We ran HSE06+SOC on electron transport in Cs2LiAsO4 (Cmc21, No. 36) and found that its Seebeck coefficient S at T = 300 K and doping concentration 1e+18 cm⁻³ is -382 μV/K, its Seebeck coefficient S at T = 300 K and doping concentration 1e+19 cm⁻³ is -193 μV/K and its Seebeck coefficient S at T = 300 K and doping concentration 1e+20 cm⁻³ is -59 μV/K.